First-principles data

| crystal | symmetry | case | method | remark | result |
|---|---|---|---|---|---|
| Pnma ZrGe(010) on Pnma HfSi(001), fit 3 | - | - | r2SCAN+rVV10 | - | work of separation W_sep 2.49 J/m²; minimum distance across the interface d_min 2.36 Å; work function of ZrGe minus that of HfSi -0.270 eV |
| Ba₄CeV₃O₁₂ (barium cerium vanadium oxide) | #229 | - | r2SCAN+U | - | distance to the convex hull 111 meV atom⁻¹; ρ_calc 6.37 g/cm³ |
| CaY₃Ge₃ (calcium yttrium germanide) | #161 | - | r²SCAN | - | ρ_calc 4.96 g/cm³; energy relative to competing phases 54 meV atom⁻¹; cohesive energy per atom 4.62 eV/atom; electronic DOS g(EF) 0.57 per eV per atom |
| C16H14INO | P21 | - | r2SCAN+rVV10 | - | me* at 10° from [101̄] 2.5 m_0; effective mass of electrons along the crystallographic b axis 5.6 m_0; me* at 13° from [101] 11 m_0 |
| KNpS₂O₈(010) | #2 | outermost layer O, subsurface O and K, from the bulk band edges | HSE | - | valence band maximum below the vacuum level 5.84 eV |
| Y₄Ge₃ (yttrium germanide) | #220 | (411) slab | r²SCAN | - | surface energy γ 1.40 J/m² |
| LaRhGe (lanthanum rhodium germanide) | #14 | - | r²SCAN | - | ΔHf -0.87 eV/atom |
| Sc5Rh4Pd | P4/mmm | - | r²SCAN | - | Sc 3d PDOS per atom integrated over occupied states 1.8; centroid of the occupied Sc 3d PDOS (EF = 0) -2.74 eV; Rh 4d PDOS per atom integrated over occupied states 8.4; centroid of the occupied Rh 4d PDOS (EF = 0) -2.99 eV; Pd 4d PDOS per atom integrated over occupied states 9.3; centroid of the occupied Pd 4d PDOS (EF = 0) -3.83 eV |
| TlBa2InO5 | Ima2 | - | r²SCAN | - | Vzz(Tl) -27.2 ×10²¹ V/m²; quadrupole asymmetry parameter for thallium 0.29; Vzz(Ba) -6.80 ×10²¹ V/m²; quadrupole asymmetry parameter for barium 0.73; Ba NQCC (absolute value) 38.8 MHz; highest Ba NQR frequency 21.1 MHz |
| ScZrCoIr | F-43m | - | r²SCAN | - | magnetization M 0.26 μB/atom |
| Y₆Si₂Te₃S | #12 | - | r2SCAN+rVV10 | - | single-crystal elastic constant C44 73.1 GPa; single-crystal elastic constant C55 40.4 GPa; single-crystal elastic constant C66 34.9 GPa; single-crystal elastic constant C15 17.0 GPa; single-crystal elastic constant C25 -9.9 GPa; single-crystal elastic constant C35 -9.1 GPa |
| amorphous Si3N4 | - | C on N's site, mean over sites | HSE | this method failed its lab check in oxides; a learned potential made the glass | U_eff (q = 0) -0.22 eV |
| C₁₄H₈N₄S₂ | #14 | - | r2SCAN+rVV10 | - | electron effective mass m* along a direction tilted 13° from the reciprocal axis a* 1.3 m_0; effective mass mn* for electrons 13° away from the c axis 3.4 m_0; effective mass of electrons along the crystallographic b axis 3.6 m_0 |
| SbBTe | #166 | - | rVV10 | - | cell volume per atom 22.2 Å³ per atom |
| Cu₂WS₄(001)/Er₂O₂Se(011̄1) | - | - | r2SCAN+rVV10 | - | work of separation W_sep 0.40 J/m²; minimum distance across the interface d_min 3.16 Å; interface dipole potential -0.26 eV |
| 4H-SiC | #186 | oxygen–nitrogen defect pair (O_C–N_C) | r²SCAN | - | metastable trap level Et − Ev (+/0) 2.48 eV; metastable trap level Et − Ev (0/-) 2.42 eV |